DFT results

Formula; Symmetry; Theory; Result
C30H40N2O2S4; P-1; r2SCAN+rVV10 shifted to the HSE06 gap; "direct optical absorption onset E_onset at 10 μm⁻¹ 1.59 eV; ideal PCE at 0.5 μm absorber thickness (direct transitions only) 21.3 %"
BaSrTiO4; I4mm; r²SCAN; "E above hull 24 meV/atom; cohesive energy 6.13 eV per atom; mass per unit volume 5.52 g/cc"